Computed values

| Compound | Functional | Remark | Film electronic permittivity (out-of-plane) |
|---|---|---|---|
| ZrSiO4(110) (I41/amd) on a W(110) (Im-3m) substrate | r2SCAN+rVV10 | this method missed its lab check | 3.83 |
| SiO2(001) (I-42d) on a MoO2(001) (P42/mnm) substrate | r2SCAN+rVV10 | this method missed its lab check | 2.21 |
| HfO2(010) (Pbca) on a Cu(100) (Fm-3m) substrate | r2SCAN+rVV10 | this method missed its lab check | 4.88 |
| ZnGa2O4(100) (Fd-3m) on a Rh(100) (Fm-3m) substrate | r2SCAN+rVV10 | carriers leaked into the film; this method missed its lab check | 3.89 |
| Pnma SrZrO3(010) on Fm-3m Rh(100) | r2SCAN+rVV10 | this method missed its lab check | 4.25 |
| MgAl2O4(100) (Fd-3m) on an Ir(100) (Fm-3m) substrate | r2SCAN+rVV10 | this method missed its lab check | 2.94 |
| PbZrO3(001) (Pbam) (distorted by relaxation) on a TiN(100) (Fm-3m) substrate | r2SCAN+rVV10 | carriers leaked into the film; this method missed its lab check | 5.75 |